Computed values

WC run on MnTe [I-4m2] finished: net moment per formula unit = 0.00 μB
LAK run on Ru₂MnGe [Fm-3m] (remark: in its own antiferromagnetic order) finished: magnetic moment = 0.00 μB/formula unit
PBEsol+SOC run on SrFe₂Se₄ [I4/m] (remark: other calculations of this phase find no net moment) finished: magnetic moment = 1.03 μB per formula unit
r²SCAN+U run on Li₃FeO₄ [Cmmm] finished: magnetic moment per formula unit = 0.00 μB